Calculated properties

r²SCAN predicts that K3Nd(PO4)2 in P2_1/m, monoclinic has an energy offset between the first and second valence bands of 0.00 eV.
r²SCAN+rVV10 gives CaYInCl6 (calcium yttrium indium chloride) in P-31c, trigonal an energy offset between the first and second valence bands of 0.33 eV.